Simulation summary

Within SevenNet-l3i5 (machine-learned potential), trigonal IrLiSe₂ in P3̄m1 (remark: without LO-TO splitting) is found to have a top zone-centre optical mode of 210 cm-1.